Crystal & Space group & Theory & Total magnetic moment [μB/formula unit] \\
\hline
In7SbSe20 & P1 & r²SCAN+rVV10 & 0.00 \\
orthorhombic BrFSn & No. 39 & r²SCAN+rVV10 & 0.00 \\